DFT results

Task: estimate the r2SCAN+U result for Fe3YBa2O8 [P4/mmm, no. 123].
Answer: axial strain ε_a (%) at a volume strain of 1% 0.23 and percent change in lattice parameter c per 1% change in volume 0.55

Task: estimate the r2SCAN result for Ni5AuAl4 [P4/mmm].
Answer: small-sphere absorption in water over the 400–700 nm range 24 μm²/μm³ and small-sphere absorption in water over the 700–1350 nm range 5.7 μm²/μm³

Task: estimate the r2SCAN result for La3Ir2Pt2Si4 [Immm].
Answer: C11 185 GPa, C12 112 GPa, C13 93.1 GPa, C22 226 GPa, C23 111 GPa and C33 224 GPa

Task: estimate the r2SCAN+rVV10 result for Cu2GeTe2Se [Imm2].
Answer: modulus of rigidity 25 GPa and modulus of elasticity 67 GPa

Task: estimate the r2SCAN result for Sc2GeTe4 [C2/m, no. 12].
Answer: volumetric mass density 5.31 g/cc, energy relative to competing phases 53 meV per atom and cohesive energy of the solid 4.00 eV per atom

Q: What does r2SCAN give for In2Rh2Mg [Imma, no. 74]?
A: The Re(ε) at 633 nm is -4.4 and the imaginary part of the dielectric constant at a wavelength of 633 nm is 11.

Task: estimate the r2SCAN+rVV10 result for Pm-3m VRh3(100) on Pnnm FeAs2(101).
Answer: shortest distance across the interface 2.38 Å and interface dipole barrier 0.36 eV

Q: What does r2SCAN with HSE06 band edges give for a nitrogen substitutional on oxygen in lithium metagermanate [Cmc2_1, no. 36] (4a site at x = 0, y = 0.37, z = 0.86, growth conditions giving the lowest defect formation energy) (remark: further charges may be stable)?
A: The E_form at the VBM (q = 0) is 2.64 eV and the E_form at the VBM (q = -1) is 5.09 eV.

Q: What does r2SCAN give for CaKI2Br [P1, no. 1]?
A: The cell volume per atom is 42 Å3/atom.

Q: What does r2SCAN give for In3Ti7 [C2/m, no. 12]?
A: The 3d orbital population per Ti atom (occupied states) is 2.9, the barycentre of the filled part of the Ti 3d band referenced to the Fermi energy is -1.25 eV, the 5s orbital population per In atom (occupied states) is 1.2, the barycentre of the filled part of the In 5s band referenced to the Fermi energy is -6.35 eV, the 5p orbital population per In atom (occupied states) is 2.6 and the barycentre of the filled part of the In 5p band referenced to the Fermi energy is -2.69 eV.

Task: estimate the r2SCAN+rVV10 result for trigonal tellurium [P3_121, no. 152] (at 600 kelvin).
Answer: median speed of the phonons responsible for heat conduction along the hardest heat-flow direction 1.0 km s⁻¹ and median τ_ph (heat carriers, lowest-κ direction) 5.3 ps

Task: estimate the r2SCAN+rVV10 with HSE06 band edges result for a Pnma LaGaO3(001)/Pm-3m Na3OCl(110) junction.
Answer: E_v(LaGaO3) - E_v(Na3OCl) -2.32 eV and E_c(LaGaO3) - E_c(Na3OCl) -0.482 eV

Task: estimate the r2SCAN result for Nb4BTe5 [C2/m, no. 12].
Answer: average Bader charge of Nb 1.24 e, average Bader charge of B -1.70 e and average Bader charge of Te -0.65 e

Q: What does r2SCAN give for GaAgCu14 [Amm2, no. 38]?
A: The Fermi-level DOS projected onto Cu 3d orbitals (per eV per Cu atom) is 0.095, the Fermi-level DOS projected onto Ag 4d orbitals (per eV per Ag atom) is 0.052, the Fermi-level DOS projected onto Ga 4s orbitals (per eV per Ga atom) is 0.055 and the Fermi-level DOS projected onto Ga 4p orbitals (per eV per Ga atom) is 0.47.

Task: estimate the r2SCAN with HSE06 band edges result for a nitrogen substitutional on oxygen in WAlO4 [C2/m, no. 12] (Wyckoff 4i, x = 0.39, y = 0, z = 0.22, growth conditions giving the defect its lowest formation energy).
Answer: formation energy for E_F in the middle of the band gap 1.08 eV

Q: What does r2SCAN give for SnCa2N2 [Cmce, no. 64]?
A: The average Bader charge of Ca is 1.46 e, the average Bader charge of Sn is 0.63 e and the average Bader charge of N is -1.77 e.